Crystal & Theory & Remark & ρ (insulator) [g/cm³] & Electronic dielectric constant of the gate insulator \\
\hline
amorphous Si0.7Be0.3O1.7 on monolayer MoS2 & r2SCAN meta-GGA & a learned potential made the glass; this method failed its lab check & 2.247 & 2.228 \\
amorphous Hf0.7Nd0.3O1.85 on 4H-SiC & r2SCAN meta-GGA & a learned potential made the glass & 8.318 & 4.094 \\
Hf$_{0.6}$Ta$_{0.4}$O$_{1.34}$N$_{0.57}$ deposited on silicon & r2SCAN meta-GGA & a learned potential made the glass; this method failed its lab check & 8.819 & 5.128 \\
Sc$_{2}$Sn$_{2}$O$_{7}$ deposited on silicon & r2SCAN meta-GGA & a learned potential made the glass; this method failed its lab check & 4.872 & 3.879 \\
Al$_{0.5}$Si$_{0.5}$O$_{0.39}$N$_{0.91}$ deposited on gallium nitride & r2SCAN meta-GGA & a learned potential made the glass & 2.69 & 3.42 \\
amorphous TaYO4 on GaN & r2SCAN meta-GGA & a learned potential made the glass & 6.55 & 3.91 \\
amorphous ScTaO4 on Si & r2SCAN meta-GGA & a learned potential made the glass; this method failed its lab check & 5.611 & 3.879 \\
amorphous Nb0.7Ti0.3O2.35 on 4H-SiC & r2SCAN meta-GGA & a learned potential made the glass & 3.11 & 3.55 \\